Within r2SCAN+U, Mg3V2Si4O14 (space group #15) is found to have a n(V 3d) per atom summed over filled states of 3.1, an occupied V 3d band centre relative to the VBM of -2.51 eV, a n(Si 3p) per atom summed over filled states of 0.9, an occupied Si 3p band centre relative to the VBM of -7.05 eV, a n(O 2p) per atom summed over filled states of 5.2 and an occupied O 2p band centre relative to the VBM of -5.13 eV.

Within r2SCAN+rVV10, Rb4CePu3S8 (space group #166) is found to have a n(Rb 4p) per atom summed over filled states of 6.0, an occupied Rb 4p band centre relative to the VBM of -11.91 eV, a n(Ce 5d) per atom summed over filled states of 1.7, a n(Ce 4f) per atom summed over filled states of 1.2, an occupied Ce 4f band centre relative to the VBM of -0.31 eV and a n(Pu 6d) per atom summed over filled states of 2.0.

Within r2SCAN, K5Pb2F13 (space group #12) is found to have a n(K 3p) per atom summed over filled states of 6.0, an occupied K 3p band centre relative to the VBM of -9.15 eV, a n(Pb 6s) per atom summed over filled states of 0.8, an occupied Pb 6s band centre relative to the VBM of -5.79 eV, a n(Pb 6p) per atom summed over filled states of 0.7 and an occupied Pb 6p band centre relative to the VBM of -2.66 eV.

MgNi2TeO6 (space group #14) was studied in r2SCAN+U, where its n(O 2p) per atom summed over filled states equals 5.2 and its occupied O 2p band centre relative to the VBM equals -2.83 eV.

Within r2SCAN+U, CaMoF6 (space group #12) is found to have a n(Mo 4d) per atom summed over filled states of 3.4, an occupied Mo 4d band centre relative to the VBM of -3.77 eV, a n(F 2p) per atom summed over filled states of 5.6 and an occupied F 2p band centre relative to the VBM of -4.11 eV.

Sr3Sc2TeO9 (space group #164) was studied in r2SCAN, where its n(O 2p) per atom summed over filled states equals 5.1 and its occupied O 2p band centre relative to the VBM equals -2.22 eV.

Within r2SCAN, Bi3In5S12 (space group #12) is found to have a n(S 3p) per atom summed over filled states of 4.6 and an occupied S 3p band centre relative to the VBM of -2.15 eV.

Within r2SCAN+rVV10, C24H34Cl2N4NiO4P2S4 (space group P-1) is found to have a n(C 2p) per atom summed over filled states of 2.8, an occupied C 2p band centre relative to the VBM of -5.92 eV, a n(P 3p) per atom summed over filled states of 1.3, an occupied P 3p band centre relative to the VBM of -6.84 eV, a n(O 2p) per atom summed over filled states of 4.4 and an occupied O 2p band centre relative to the VBM of -5.48 eV.

Sc2Ir5GaB2 (space group P4/mbm) was studied in r2SCAN, where its n(Sc 3d) per atom summed over filled states equals 1.8, its occupied Sc 3d band center relative to the Fermi level equals -3.17 eV, its n(Ir 5d) per atom summed over filled states equals 7.9, its occupied Ir 5d band center relative to the Fermi level equals -3.71 eV, its n(Ga 4s) per atom summed over filled states equals 1.1 and its occupied Ga 4s band center relative to the Fermi level equals -8.14 eV.

Zr4PtAl (space group #97) was studied in r2SCAN, where its n(Zr 4d) per atom summed over filled states equals 3.1, its occupied Zr 4d band center relative to the Fermi level equals -1.41 eV, its n(Pt 5d) per atom summed over filled states equals 8.9, its occupied Pt 5d band center relative to the Fermi level equals -4.24 eV, its n(Al 3p) per atom summed over filled states equals 2.4 and its occupied Al 3p band center relative to the Fermi level equals -2.34 eV.

LiCeCuP2 (space group P3m1) was studied in r2SCAN, where its n(Ce 5d) per atom summed over filled states equals 2.4, its n(Ce 4f) per atom summed over filled states equals 1.0, its occupied Ce 4f band centre relative to the VBM equals -0.69 eV, its n(Cu 3d) per atom summed over filled states equals 9.7, its occupied Cu 3d band centre relative to the VBM equals -2.44 eV and its n(P 3p) per atom summed over filled states equals 4.0.

Ba6TeSe3S2 (space group #12) was studied in r2SCAN+rVV10, where its n(Ba 5p) per atom summed over filled states equals 6.0, its occupied Ba 5p band centre relative to the VBM equals -12.15 eV, its n(Te 5s) per atom summed over filled states equals 1.8, its occupied Te 5s band centre relative to the VBM equals -9.08 eV, its n(Te 5p) per atom summed over filled states equals 5.4 and its occupied Te 5p band centre relative to the VBM equals -0.81 eV.

Tl7Sb2 (space group #229) was studied in r2SCAN+rVV10, where its n(Tl 6s) per atom summed over filled states equals 1.6, its occupied Tl 6s band center relative to the Fermi level equals -5.69 eV, its n(Tl 6p) per atom summed over filled states equals 1.4, its occupied Tl 6p band center relative to the Fermi level equals -3.91 eV, its n(Sb 5s) per atom summed over filled states equals 1.6 and its occupied Sb 5s band center relative to the Fermi level equals -8.68 eV.

Rb2Pb4O7 (space group #2) was studied in r2SCAN, where its n(O 2p) per atom summed over filled states equals 5.0 and its occupied O 2p band centre relative to the VBM equals -2.10 eV.

Within r2SCAN, La4In2O (space group I4/mmm) is found to have a n(In 5p) per atom summed over filled states of 2.4, an occupied In 5p band center relative to the Fermi level of -1.06 eV, a n(O 2p) per atom summed over filled states of 4.7 and an occupied O 2p band center relative to the Fermi level of -5.17 eV.

Within r2SCAN, Ag4SF4 (space group #12) is found to have a n(Ag 4d) per atom summed over filled states of 9.7, an occupied Ag 4d band center relative to the Fermi level of -2.85 eV, a n(S 3p) per atom summed over filled states of 4.6, an occupied S 3p band center relative to the Fermi level of -4.15 eV, a n(F 2p) per atom summed over filled states of 5.7 and an occupied F 2p band center relative to the Fermi level of -3.99 eV.

Within r2SCAN+rVV10, GaHfCl5 (space group C2/c) is found to have a n(Ga 4s) per atom summed over filled states of 2.0, an occupied Ga 4s band centre relative to the VBM of -2.33 eV, a n(Ga 4p) per atom summed over filled states of 0.8, a n(Hf 5d) per atom summed over filled states of 2.4, a n(Cl 3p) per atom summed over filled states of 5.4 and an occupied Cl 3p band centre relative to the VBM of -2.44 eV.

Within r2SCAN, Sc2Ir2Ga3Al (space group #8) is found to have a n(Ga 4p) per atom summed over filled states of 2.3, an occupied Ga 4p band center relative to the Fermi level of -3.40 eV, a n(Al 3p) per atom summed over filled states of 2.2 and an occupied Al 3p band center relative to the Fermi level of -3.48 eV.

C6H4N8O3 (space group #15) was studied in r2SCAN+rVV10, where its n(C 2p) per atom summed over filled states equals 2.3, its occupied C 2p band centre relative to the VBM equals -6.24 eV, its n(H 1s) per atom summed over filled states equals 0.5, its occupied H 1s band centre relative to the VBM equals -7.82 eV, its n(O 2p) per atom summed over filled states equals 3.7 and its occupied O 2p band centre relative to the VBM equals -5.84 eV.

Within r2SCAN, Nb3Mo (space group #123) is found to have a n(Nb 4d) per atom summed over filled states of 4.2, an occupied Nb 4d band center relative to the Fermi level of -1.78 eV, a n(Mo 4d) per atom summed over filled states of 5.2 and an occupied Mo 4d band center relative to the Fermi level of -1.84 eV.

Within r2SCAN, LaIr2Si2 (space group #139) is found to have a n(Si 3p) per atom summed over filled states of 2.7 and an occupied Si 3p band center relative to the Fermi level of -4.36 eV.

YCo4As2 (space group #136) was studied in r2SCAN, where its n(Y 4d) per atom summed over filled states equals 2.4, its n(Co 3d) per atom summed over filled states equals 7.8, its occupied Co 3d band center relative to the Fermi level equals -2.23 eV, its n(As 4s) per atom summed over filled states equals 1.5, its occupied As 4s band center relative to the Fermi level equals -12.30 eV and its n(As 4p) per atom summed over filled states equals 3.9.

Within r2SCAN+rVV10, Rb2PdS2 (space group #71) is found to have a n(Rb 4p) per atom summed over filled states of 6.0, an occupied Rb 4p band centre relative to the VBM of -11.12 eV, a n(Pd 4d) per atom summed over filled states of 9.0, an occupied Pd 4d band centre relative to the VBM of -2.42 eV, a n(S 3p) per atom summed over filled states of 4.9 and an occupied S 3p band centre relative to the VBM of -2.32 eV.

Mo2Ir2PtB5 (space group #44) was studied in r2SCAN, where its n(Mo 4d) per atom summed over filled states equals 5.1, its occupied Mo 4d band center relative to the Fermi level equals -3.70 eV, its n(Ir 5d) per atom summed over filled states equals 7.8, its occupied Ir 5d band center relative to the Fermi level equals -4.04 eV, its n(Pt 5d) per atom summed over filled states equals 8.8 and its occupied Pt 5d band center relative to the Fermi level equals -4.44 eV.

Within r2SCAN+rVV10, BaNiSb2 (space group Fmm2) is found to have a n(Ba 5p) per atom summed over filled states of 6.0, an occupied Ba 5p band center relative to the Fermi level of -13.52 eV, a n(Ni 3d) per atom summed over filled states of 9.0, an occupied Ni 3d band center relative to the Fermi level of -1.84 eV, a n(Sb 5s) per atom summed over filled states of 1.7 and an occupied Sb 5s band center relative to the Fermi level of -9.29 eV.

Y2OTe2 (space group #12) was studied in r2SCAN+rVV10, where its n(Te 5p) per atom summed over filled states equals 4.6 and its occupied Te 5p band centre relative to the VBM equals -2.29 eV.

Ba3Zn2 (space group P4/mmm) was studied in r2SCAN, where its n(Ba 5p) per atom summed over filled states equals 6.0, its occupied Ba 5p band center relative to the Fermi level equals -14.29 eV, its n(Zn 3d) per atom summed over filled states equals 10 and its occupied Zn 3d band center relative to the Fermi level equals -7.19 eV.

Within r2SCAN, Y3Mg3PdCuAg (space group #174) is found to have a n(Y 4d) per atom summed over filled states of 2.3, an occupied Y 4d band center relative to the Fermi level of -1.73 eV, a n(Pd 4d) per atom summed over filled states of 9.3, an occupied Pd 4d band center relative to the Fermi level of -3.49 eV, a n(Cu 3d) per atom summed over filled states of 9.8 and an occupied Cu 3d band center relative to the Fermi level of -3.14 eV.

TiV8W3 (space group P3m1) was studied in r2SCAN, where its n(Ti 3d) per atom summed over filled states equals 2.8, its occupied Ti 3d band center relative to the Fermi level equals -1.31 eV, its n(V 3d) per atom summed over filled states equals 4.0, its occupied V 3d band center relative to the Fermi level equals -1.64 eV, its n(W 5d) per atom summed over filled states equals 5.0 and its occupied W 5d band center relative to the Fermi level equals -2.14 eV.

Within r2SCAN, La2Mg3Pd2 (space group C2/m) is found to have a n(La 5d) per atom summed over filled states of 2.5, an occupied La 5d band center relative to the Fermi level of -1.76 eV, a n(La 4f) per atom summed over filled states of 0.1, an occupied La 4f band center relative to the Fermi level of -1.68 eV, a n(Pd 4d) per atom summed over filled states of 9.4 and an occupied Pd 4d band center relative to the Fermi level of -3.30 eV.

Within r2SCAN, Y3RhCu2 (space group P4/mmm) is found to have a n(Y 4d) per atom summed over filled states of 2.2, an occupied Y 4d band center relative to the Fermi level of -2.16 eV, a n(Rh 4d) per atom summed over filled states of 8.4, an occupied Rh 4d band center relative to the Fermi level of -2.41 eV, a n(Cu 3d) per atom summed over filled states of 9.7 and an occupied Cu 3d band center relative to the Fermi level of -3.20 eV.

Mg4Ir2GeSi (space group #187) was studied in r2SCAN, where its n(Ir 5d) per atom summed over filled states equals 8.4, its occupied Ir 5d band center relative to the Fermi level equals -2.96 eV, its n(Ge 4s) per atom summed over filled states equals 1.6, its occupied Ge 4s band center relative to the Fermi level equals -9.38 eV, its n(Ge 4p) per atom summed over filled states equals 3.4 and its occupied Ge 4p band center relative to the Fermi level equals -3.73 eV.